r²SCAN+U run on bismuth nickel oxide (space group R3) finished: average Bader volume per Bi atom = 16.7 Å^3, average Bader volume per Ni atom = 7.6 Å^3, average Bader volume per O atom = 11.2 Å^3
r2SCAN run on Cs₂Na₃InO₄ (space group P2₁/c) finished: average Bader volume per Cs atom = 34.1 Å^3, average Bader volume per Na atom = 8.6 Å^3, average Bader volume per In atom = 15.7 Å^3, average Bader volume per O atom = 19.5 Å^3
r2SCAN run on Mg2Al3TiS8 (space group R-3m) finished: average Bader volume per Mg atom = 6.3 Å^3, average Bader volume per Al atom = 4.8 Å^3, average Bader volume per Ti atom = 9.8 Å^3, average Bader volume per S atom = 29.0 Å^3
r²SCAN+rVV10 run on Cs₂PbIBrCl₂ (space group I4mm) finished: average Bader volume per Cs atom = 41.2 Å^3, average Bader volume per Pb atom = 23.3 Å^3, average Bader volume per I atom = 59.5 Å^3, average Bader volume per Br atom = 48.8 Å^3, average Bader volume per Cl atom = 33.1 Å^3